| formula | space group | functional | result |
|---|---|---|---|
| ScHf₃Al₈ | No. 156 | DFT-r2SCAN | volume of the conventional unit cell 207.2 Å³; number of formula units Z 1 |
| powellite (calcium molybdate) | - | DFT-HSE06 | volume of the conventional unit cell (24 atoms) 314.6 Å³; volume per atom 13.11 Å³ |
| TlIr(SO4)2 | P-3 | DFT-r2SCAN | volume of the conventional unit cell (Z = 1) 167.3 Å³ |
| Be3HgTe4 | P-43m | DFT-PBEsol | volume of the conventional unit cell (8 atoms) 199.1 Å³; volume per atom 24.89 Å³ |
| Be₅Cd | No. 155 | DFT-PBEsol | volume of the conventional unit cell (hexagonal axes, Z = 3) 184.4 Å³; volume per atom 10.25 Å³ |
| CoMnCrO₄ | No. 74 | r²SCAN+U | volume of the conventional unit cell (28 atoms) 296.2 Å³ |
| MgCd₄SSe₄ | No. 160 | DFT (LDA) | volume of the conventional unit cell (hexagonal axes) 797.1 Å³; number of formula units Z 3; volume per atom 26.57 Å³ |
| HfCu | No. 129 | PET-OMAD-S (machine-learned potential) | volume of the conventional unit cell 65.48 Å³; number of atoms in the cell 4 |
| CdZnTe₂ | No. 156 | B1WC | volume of the conventional unit cell 123.1 Å³; number of formula units Z 1; volume per atom 30.77 Å³ |
| HgZnS₂ | No. 156 | DFT (LDA) | volume of the conventional unit cell 86.13 Å³; number of formula units Z 1 |
| Sc₆AsTe₃S₂ | No. 12 | DFT-r2SCAN | volume of the conventional unit cell (24 atoms) 524.2 Å³; volume per atom 21.84 Å³ |
| Co2GeS4 | Pnma | DFT-r2SCAN | volume of the conventional unit cell 461.4 Å³; number of atoms in the cell 28 |
| SrLu₂S₂H₄ | No. 139 | DFT-HSE06 | volume of the conventional unit cell (Z = 2) 263.4 Å³ |
| Sr2PbO4-type cadmium stannate | - | DFT-HSE06 | volume of the conventional unit cell 177.2 Å³; number of atoms in the cell 14 |
| CsCuSe₄ | No. 19 | DFT-r2SCAN | volume of the conventional unit cell (Z = 4) 726.0 Å³ |
| FrLuCuS₃ | No. 63 | r²SCAN+rVV10 | volume of the conventional unit cell 617.8 Å³; number of formula units Z 4 |